Calculated properties

Crystal & Space group & Functional & Mean distance from Ga to its 4 nearest neighbours [Å] & Mean distance from Al to its 4 nearest neighbours [Å] \\
\hline
monoclinic ordered In0.25Al0.25Ga0.5As0.5Sb0.5 & Pm & r2SCAN & 2.576 & 2.568 \\